Calculated properties

Within PBEsol+DMFT, VCs2I5Br [I4mm] is found to have a linear specific heat coefficient γ of 98.55 mJ/(mol K²). Within r2SCAN+U, harmonic, at constant volume, V2MgO6 [C2/c] is found to have a harmonic lattice specific heat at T = 298 K at the r²SCAN+U level of 160.2 J/(mol K). Experimentally, V2MgO6 (C2/m) has a heat capacity of 156.35 J/(mol K) (298 K).